Computed values

Ir4 Ru1 Sc5 (P4/mmm, No. 123)
functional: r2SCAN
λ_dip (reflectance): 440 nm
reflectance at the dip: 33 %

TbFe2Al10 (Cmcm)
functional: r2SCAN
modulus of rigidity (G): 76.4 GPa
Young's modulus E: 184 GPa
lateral contraction ratio ν: 0.20
mass per unit volume: 4.49 g/cm^3
bulk modulus: 102 GPa
universal anisotropy index (5G_V/GR + KV/KR − 6): 0.10

Si3As4 (P-43m), -4.5% uniaxial strain along [111]
functional: GW (G0W0@PBE)
theoretical smallest valence-to-conduction band gap at the same k-point: 0.545 eV

Ga5 Ge1 Mg6 (Cmmm, No. 65)
functional: r2SCAN
L*: 87
CIELAB a*: 4
b*: 0.00
chroma C*: 4

In2 O5 Ra2 (Ima2, No. 46), point defect H_i
functional: r2SCAN with HSE06 band edges
(+/0) thermodynamic transition level above the valence band edge: 1.87 eV
(+/0) thermodynamic transition level below the conduction band edge: 0.01 eV

Ag2BeGeTe4 (I-42m)
functional: r2SCAN
mass per unit volume: 5.81 g/cm^3
energy of cohesion: 2.95 eV/atom
N(EF): 0.114 per eV per atom

ordered Hg0.25Zn0.75S (P-43m, No. 215), n-type carriers
functional: HSE06+SOC
S at carrier concentration 1e+18 cm⁻³ and T = 900 K: -419 μV/K
S at carrier concentration 1e+19 cm⁻³ and T = 900 K: -228 μV/K
S at carrier concentration 1e+20 cm⁻³ and T = 900 K: -82 μV/K

MgAl2S4 (Pnma), Si on Al's site, site 4c at 0.41 0.25 0.91
functional: DD-RSH-CAM
(+/-) thermodynamic transition level above the valence band edge: 3.62 eV
(+/-) thermodynamic transition level below the conduction band edge: 1.11 eV

Ni4 Si3 Y2 Zn1 (P-4m2, No. 115)
functional: r2SCAN
small-sphere absorption in water over the 400–700 nm range: 23 μm²/μm³
small-sphere absorption in water over the 700–1350 nm range: 7.1 μm²/μm³

Li2V2F7 (P-1)
functional: r2SCAN+U
net spin moment: 0.00 μ_B/atom

Hf1 Mg1 Ni4 (F-43m, No. 216), biaxial ε∥ = -3.6%, (001) plane
functional: LAK
theoretical band gap Eg: 0.00 eV

Ir1 Ni3 Si2 (Pmc2_1, No. 26)
functional: r2SCAN
reflectivity at 450 nm: 47 %
reflectivity at 550 nm: 48 %
reflectivity at 633 nm: 50 %
reflectivity at 650 nm: 51 %

monolayer SnS on Ti(10-10)
functional: r2SCAN+rVV10
remark: the sheet didn't stay whole
work of adhesion W_adh for rigid separation: 5.345 J m⁻²
WF of the contact: 3.886 eV
ΔE_vac on adding the sheet: 0.556 eV

boron nitride (F-43m, No. 216), point defect Be_B
functional: r2SCAN, against HSE06's band edges
acceptor charge transition level referenced to the VBM: 0.62 eV
ionisation energy of the defect's deepest level with respect to the closer band edge: 0.62 eV

IrAgCu3 (Cm), +1.2% biaxial strain in the (001) plane
functional: HSE12s
theoretical band gap Eg: 0.00 eV

Rh1 Sb1 (P6_3/mmc, No. 194)
functional: r2SCAN
N(EF) including spin-orbit coupling: 0.44 per eV per atom

TiRe contact on O-terminated diamond(111)
functional: r2SCAN with HSE06 band edges
remark: this method failed its lab check
Ec − EF at the interface: 3.73 eV
EF − Ev at the interface: 1.56 eV

LuMn6Ge6 (P6/mmm)
functional: r2SCAN
avg. Bader charge (Lu): 1.60 e
avg. Bader charge (Mn): 0.26 e
avg. Bader charge (Ge): -0.52 e

NiPtSi2 (Pmc21)
functional: r2SCAN
ΔHf: -0.58 eV/atom

Cl6 K1 Mn1 Sr1 (C2/c, No. 15)
functional: r2SCAN+U+rVV10 shifted to the HSE06 gap
long-wavelength refractive index: 1.74
optical dielectric constant: 3.01
n at 589 nm: 1.80
long-wavelength Δn: 0.147
optical anisotropy Δn (589 nm): 0.243
direct optical absorption onset E_onset at 1 μm⁻¹: 1.88 eV

Al1 O6 Y3 (Cmc2_1, No. 36), (010)-oriented surface, outermost layer 2 O, subsurface O, from the bulk band edges
functional: HSE06
surface IP: 7.95 eV

chalcopyrite silver indium sulfide, shear strain of +1.5% between the [100] and [001] directions
functional: CHGNet 0.3.0 (machine-learned potential)
lowest optical phonon frequency at Γ (imaginary shown as negative): 15.53 cm⁻¹

ordered Si0.5Ge0.125Sn0.375 (Cm, No. 8), -1% axial strain in the [100] direction
functional: PBEsol
lowest optical phonon frequency at Γ (imaginary shown as negative): 49.38 cm⁻¹

Cr5 O16 P4 (P-1, No. 2)
functional: r2SCAN+U
theoretical band gap Eg: 1.33 eV